Computed values

DFT (r2SCAN) run on LaRu2Ge2 (space group I4/mmm) finished: intensity reflection coefficient at 450 nm = 42 %, intensity reflection coefficient at 550 nm = 44 %, intensity reflection coefficient at 633 nm = 49 %, intensity reflection coefficient at 650 nm = 49 %
DFT (r2SCAN) run on Zr2BiSb2 (space group P4/mbm) finished: intensity reflection coefficient at 450 nm = 48 %, intensity reflection coefficient at 550 nm = 50 %, intensity reflection coefficient at 633 nm = 52 %, intensity reflection coefficient at 650 nm = 53 %
DFT (r2SCAN) run on monoclinic MgGa6Al5 (space group C2/m) finished: intensity reflection coefficient at 450 nm = 92 %, intensity reflection coefficient at 550 nm = 92 %, intensity reflection coefficient at 633 nm = 92 %, intensity reflection coefficient at 650 nm = 92 %
r2SCAN+rVV10 run on monoclinic Y6Au2TeSe3 (space group C2/m) finished: intensity reflection coefficient at 450 nm = 26 %, intensity reflection coefficient at 550 nm = 36 %, intensity reflection coefficient at 633 nm = 39 %, intensity reflection coefficient at 650 nm = 40 %
DFT (r2SCAN) run on orthorhombic LaRuSn2 (space group Cmcm) finished: intensity reflection coefficient at 450 nm = 38 %, intensity reflection coefficient at 550 nm = 40 %, intensity reflection coefficient at 633 nm = 45 %, intensity reflection coefficient at 650 nm = 46 %
DFT (r2SCAN) run on orthorhombic Mg8AuZn2 (space group Immm) finished: intensity reflection coefficient at 450 nm = 79 %, intensity reflection coefficient at 550 nm = 79 %, intensity reflection coefficient at 633 nm = 77 %, intensity reflection coefficient at 650 nm = 76 %
DFT (r2SCAN) run on cubic gadolinium dodecaboride (space group Fm-3m) finished: intensity reflection coefficient at 450 nm = 41 %, intensity reflection coefficient at 550 nm = 33 %, intensity reflection coefficient at 633 nm = 30 %, intensity reflection coefficient at 650 nm = 29 %
DFT (r2SCAN) run on Sr2Au3AlSn4 (space group P-4m2) finished: intensity reflection coefficient at 450 nm = 53 %, intensity reflection coefficient at 550 nm = 53 %, intensity reflection coefficient at 633 nm = 53 %, intensity reflection coefficient at 650 nm = 54 %
DFT (r2SCAN) run on monoclinic Ca3Pd4Si2 (space group C2/m) finished: intensity reflection coefficient at 450 nm = 47 %, intensity reflection coefficient at 550 nm = 54 %, intensity reflection coefficient at 633 nm = 65 %, intensity reflection coefficient at 650 nm = 66 %
r2SCAN+rVV10 run on orthorhombic SbSe (space group Imm2) finished: intensity reflection coefficient at 450 nm = 53 %, intensity reflection coefficient at 550 nm = 44 %, intensity reflection coefficient at 633 nm = 42 %, intensity reflection coefficient at 650 nm = 42 %
DFT (r2SCAN) run on RhPt3Sn4 (space group P2/m) finished: intensity reflection coefficient at 450 nm = 54 %, intensity reflection coefficient at 550 nm = 53 %, intensity reflection coefficient at 633 nm = 57 %, intensity reflection coefficient at 650 nm = 58 %
DFT (r2SCAN) run on PbSnO3 (space group Fd-3m) finished: intensity reflection coefficient at 450 nm = 17 %, intensity reflection coefficient at 550 nm = 16 %, intensity reflection coefficient at 633 nm = 15 %, intensity reflection coefficient at 650 nm = 14 %